DFT results

Ra2LuMoO6 [#225] | DFT-PBEsol | cell volume (40 atoms): 582.0 Å³
L12 Ag3Au | MACE-MPA-0 (machine-learned potential) | cell volume (Z = 1): 71.85 Å³ | volume per atom: 17.96 Å³